compound & symmetry & theory & result \\
\hline
Ti$_{2}$NbO$_{6}$ & P4$_{2}$/mnm, No. 136 & r2SCAN meta-GGA & cell volume (18 atoms) 196.6 Å³; volume per atom 10.92 Å³ \\
Yb$_{4}$Rh$_{7}$Ge$_{6}$ & Im-3m, No. 229 & r2SCAN meta-GGA & unit cell volume (34 atoms) 577.0 Å³ \\
MgRhN & P4/mmm, No. 123 & SevenNet-l3i5 (machine-learned potential) & unit cell volume (3 atoms) 37.51 Å³ \\
Mn$_{5}$Sc$_{2}$S$_{8}$ & I4/mmm, No. 139 & r2SCAN meta-GGA & unit cell volume 551.7 Å³; number of formula units Z 2 \\
AlNbO$_{4}$ (aluminum orthoniobate) & P-4m2, No. 115 & SevenNet-0 (machine-learned potential) & volume of the conventional unit cell 60.32 Å³; number of formula units Z 1 \\
Sc$_{2}$InAl$_{3}$N$_{6}$ & Amm2, No. 38 & PET-OMAD-S (machine-learned potential) & volume of the unit cell (24 atoms) 242.9 Å³ \\
TaMo$_{5}$ & Cmmm, No. 65 & optPBE-vdW & unit cell volume 195.2 Å³; number of atoms in the cell 12 \\
HfTi$_{3}$CrC$_{5}$ & R3m, No. 160 & DFT (PBEsol) & unit-cell volume (hexagonal axes, Z = 3) 299.6 Å³ \\
Sc4Ag2MgAl & R-3m & PET-OMat-S (machine-learned potential) & volume of the unit cell (hexagonal axes) 501.3 Å³; number of atoms in the cell 24 \\
Sr$_{2}$Mn$_{3}$As$_{2}$O$_{2}$ & I-4m2, No. 119 & HSE06 hybrid DFT & cell volume V 332.1 Å³; number of atoms in the cell 18 \\
LaMgAl2 & I41/amd & r2SCAN meta-GGA & volume of the conventional unit cell 792.6 Å³; number of formula units Z 8 \\
Na$_{2}$LiTlF$_{6}$ & Fm-3m, No. 225 & DFT (PBE) & unit-cell volume (40 atoms) 579.3 Å³; volume per atom 14.48 Å³ \\
spinel ZnGa2O4 & Fd-3m & MACE-MPA-0 (machine-learned potential) & unit cell volume 605.6 Å³; number of atoms in the cell 56 \\
α-ditantalum carbide & - & r2SCAN meta-GGA & volume of the unit cell 41.40 Å³; number of formula units Z 1 \\
ScTaVB$_{6}$ & P6mm, No. 183 & r2SCAN meta-GGA & volume of the unit cell 79.92 Å³; number of atoms in the cell 9 \\
zinc-blende gallium monophosphide & F-43m, No. 216 & DFT (PBEsol) & volume of the unit cell 160.7 Å³; number of atoms in the cell 8 \\
Cs2(NO3)(N3) & Pmc21 & r2SCAN+rVV10 & cell volume (Z = 2) 335.7 Å³ \\
AgCd2AlSe4 & I-42m & DFT (PBEsol) & volume of the conventional unit cell 416.7 Å³; number of atoms in the cell 16 \\
Mn$_{16}$TiSi$_{15}$O$_{48}$ & P1, No. 1 & PBE0 & volume of the conventional unit cell (80 atoms) 932.8 Å³; volume per atom 11.66 Å³ \\
Si$_{2}$N$_{2}$Te & Cmc2$_{1}$, No. 36 & r2SCAN meta-GGA & cell volume 325.2 Å³; number of formula units Z 4 \\
CsAl(SO$_{4}$)$_{2}$ (anhydrous cesium alum) & P-3m1, No. 164 & r2SCAN meta-GGA & cell volume 185.0 Å³; number of atoms in the cell 12; volume per atom 15.42 Å³ \\
LaAu$_{2}$Si$_{2}$ & I4/mmm, No. 139 & CHGNet 0.3.0 (machine-learned potential) & unit cell volume 198.5 Å³; number of atoms in the cell 10 \\
Sr$_{2}$CuTaO$_{6}$ & I4/m, No. 87 & r2SCAN meta-GGA & cell volume V (20 atoms) 249.2 Å³ \\
Sr$_{5}$Ti$_{5}$O$_{13}$ & P4/m, No. 83 & r2SCAN meta-GGA & unit-cell volume 297.6 Å³; number of formula units Z 1 \\
Ca$_{2}$BC$_{2}$ & I4/mmm, No. 139 & DFT (PBE) & cell volume V 155.5 Å³; number of atoms in the cell 10 \\
KCd$_{2}$InTeSe$_{3}$ & Cm, No. 8 & MACE-MPA-0 (machine-learned potential) & conventional cell volume (Z = 2) 544.4 Å³ \\
Sc4NiPt2Pd & R-3m & mBEEF & volume of the unit cell (hexagonal axes) 413.8 Å³; number of formula units Z 3 \\
La$_{3}$Co$_{2}$NbO$_{9}$ & P2$_{1}$/c, No. 14 & r2SCAN+U & volume of the conventional unit cell 770.4 Å³; number of formula units Z 4 \\
TiCr$_{2}$NbO$_{8}$ & C222, No. 21 & SOGGA & cell volume V (Z = 2) 270.2 Å³; volume per atom 11.26 Å³ \\
La2NiZn & P21/m & r2SCAN meta-GGA & unit-cell volume 203.2 Å³; number of atoms in the cell 8 \\
VMoN$_{2}$ & R-3m, No. 166 & MACE-MPA-0 (machine-learned potential) & unit cell volume (hexagonal axes) 113.1 Å³; number of formula units Z 3 \\
FePb2C6N6 & P-3 & rVV10 & volume of the conventional unit cell (Z = 1) 244.1 Å³ \\